Compound  Symmetry  Theory  Result
SrIF (strontium fluoroiodide)  R3̄m  vdW-DF-cx  unit-cell volume (hexagonal axes, Z = 6) 521.6 Å³
Ca₂GaTe₄  P2₁/m  GGA-PBEsol  unit-cell volume (14 atoms) 410.8 Å³; volume per atom 29.34 Å³
K2NiF4-type Sr₂HfO₄  -  PET-OMAD-S (machine-learned potential)  unit-cell volume (Z = 2) 209.4 Å³
Rh4PbAs  R-3m  GGA-PBEsol  unit-cell volume (hexagonal axes, Z = 3) 308.2 Å³
Zn4S2SeTe  P3m1  Stillinger-Weber (force field)  unit-cell volume 183.3 Å³; number of formula units Z 1
Sr₂Cr₃As₂O₂  I4̄m2  HSEsol  unit-cell volume 295.4 Å³; number of atoms in the cell 18
In₂Ga₂SbAs₃  P3m1  DFT-LDA  unit-cell volume 210.5 Å³; number of formula units Z 1
Cs₃K₂AuSb₂  R3̄m  GGA-PBEsol  unit-cell volume (hexagonal axes) 951.4 Å³; number of formula units Z 3; volume per atom 39.64 Å³
ordered Zn₀.₅Cd₀.₅N₆  P1  GGA-PBEsol  unit-cell volume (14 atoms) 211.7 Å³
Pd₆Cu  R3̄  r2SCAN meta-GGA  unit-cell volume (hexagonal axes) 304.4 Å³; number of atoms in the cell 21
half-Heusler TiPtGe  F4̄3m  SCAN  unit-cell volume 205.2 Å³; number of formula units Z 4; volume per atom 17.10 Å³
Li2YPt2As2  R-3m  r2SCAN meta-GGA  unit-cell volume (hexagonal axes) 376.5 Å³; number of atoms in the cell 21; volume per atom 17.93 Å³
CaB₆O₄N₄  C2/c  HSE06 hybrid DFT  unit-cell volume 603.0 Å³; number of atoms in the cell 60
Ni₇Cr₂O₁₀  C2/m  r2SCAN+U  unit-cell volume (38 atoms) 365.6 Å³; volume per atom 9.620 Å³
Ga₅As₃P₂  Imm2  HSE06 hybrid DFT  unit-cell volume 438.0 Å³; number of formula units Z 2; volume per atom 21.90 Å³
SrCa₂Mg₆Sb₆  P3̄1m  GGA-PBEsol  unit-cell volume 427.4 Å³; number of formula units Z 1
TaSi₂P₄  P3̄m1  r2SCAN+D4  unit-cell volume (7 atoms) 134.3 Å³
β-bismuth(III) oxide  -  GGA-PBE  unit-cell volume 375.0 Å³; number of atoms in the cell 20
anatase titania  -  r2SCAN meta-GGA  unit-cell volume (Z = 4) 136.8 Å³; volume per atom 11.40 Å³
Cs3RbCd2Ge2  Pm  r2SCAN meta-GGA  unit-cell volume (8 atoms) 325.0 Å³
HfTiMo  Imma  GGA-PBE  unit-cell volume 219.2 Å³; number of formula units Z 4; volume per atom 18.27 Å³
BaCa2O3  P-3m1  r2SCAN meta-GGA  unit-cell volume (6 atoms) 96.24 Å³
Y3Sc2AlN6  P3m1  r2SCAN meta-GGA  unit-cell volume 149.8 Å³; number of formula units Z 1
PbCd₂Se₃  P2₁/m  GGA-PBEsol  unit-cell volume (12 atoms) 296.6 Å³